DFT results

[r²SCAN] La3BN4 (space group Pna2_1): total spin moment per formula unit = 0.00 μB
[r²SCAN] NaPS3 (space group Cc): total magnetic moment per formula unit = 0.00 μB
[WC] Fe2Sb2O7 (space group C2/m) (remark: not the ground state): magnetic moment per formula unit = 8.22 μB
[r²SCAN] GaGe3N5 (space group P1): magnetic moment per formula unit = 0.00 μB
[PBEsol] half-Heusler MnPtSn (space group F-43m): M_tot per f.u. = 3.5 Bohr magnetons
[r2SCAN+U] MnAlOF5 (space group Pc): M_tot per f.u. = 0.00 Bohr magnetons
[r2SCAN+rVV10] chalcopyrite cadmium silicon arsenide: total magnetic moment = 0.00 μB/formula unit
[r²SCAN] NbMnCoPt (space group Pmmm): total spin moment = 2.88 μB/formula unit
[r2SCAN+rVV10] GaGeAsSe (space group P-3m1): total magnetic moment per formula unit = 0.00 μB
[PBEsol] Ba2Ni2O5 (space group Fdd2): total magnetic moment = 0.00 μB per formula unit
[r²SCAN] In2WN4 (space group Cmcm): net moment = 0.00 μB/formula unit
[HSE06] Pd2NiAu (space group P4/mmm) (remark: other calculations of this phase find no net moment): magnetic moment per formula unit = 1.68 μB
[r2SCAN+rVV10] barium carbide (space group C2/m): net moment per formula unit = 0.00 μB
[r²SCAN] Y2RhZn (space group P2_1/m): magnetic moment per formula unit = 0.00 μB
[r²SCAN] Sc2S (space group P6_3/mmc): magnetic moment = 1.45 μB per formula unit
[r²SCAN] Cu2ZnSiSe2S2 (space group P1): total spin moment = 0.00 μB/formula unit
[r2SCAN+rVV10] Cu2InSbS4 (space group Cm): net magnetic moment = 0.00 μB/formula unit
[r2SCAN+U] Ba6Cr5SiO16 (space group R3) (remark: the magnetic order is undecided): magnetic moment = 0.00 μB/formula unit
[r2SCAN+rVV10] aluminum vanadate (space group Cmcm): total magnetic moment per formula unit = 0.00 μB
[r²SCAN] Zr4Pt2N (space group Fd-3m): magnetic moment = 0.00 μB per formula unit
[r²SCAN] CoIr3 (space group I4/mmm): total spin moment = 2.6 μB per formula unit
[r²SCAN] Ta2S (space group Pbcm): net magnetic moment = 0.00 μB per formula unit
[r²SCAN] BaCu3 (space group P-3): magnetic moment = 0.00 μB/formula unit
[r²SCAN] V5Se4 (space group I4/m): total spin moment per formula unit = 0.00 μB
[r²SCAN] Sr2FeF6 (space group Cmce): net magnetic moment = 4.00 μB per formula unit
[LDA] indium bismuthide (space group P4/nmm): total magnetic moment per formula unit = 0.00 μB
[r2SCAN+U+rVV10] copper germanate (space group P-62m): magnetic moment per formula unit = 0.00 μB
[r²SCAN] Li5Cu3Re8O32 (space group P2/m): magnetic moment = 0.00 μB per formula unit
[r2SCAN+U+rVV10] Fr2LiCrCl6 (space group P-3m1): total magnetic moment per formula unit = 0.00 μB
[PBE] NaLa2FeO6 (space group P2_1/c): magnetic moment = 0.00 μB/formula unit
[r²SCAN] SrIn2GeO6 (space group Ibca): magnetic moment = 0.00 μB per formula unit
[PBEsol] ThOs4As10P2 (space group C2/m): net magnetic moment = 0.00 μB per formula unit